DFT results

Formula  Symmetry  Functional  Mean interband contribution to Im ε between 800 and 2500 nm  Average C_abs/V of a small sphere in water (λ = 700–1350 nm) [μm² per μm³]  Average C_abs/V of a small sphere in water (λ = 400–700 nm) [μm² per μm³]
Zr21S8  I4/m  r2SCAN  41.4  5.2  15.7